{"formula": "K2NaLiZn2O4", "sg": "Cm", "xc": "r2SCAN+rVV10", "volume of the unit cell [Å³]": 277.2, "number of atoms in the cell": 20}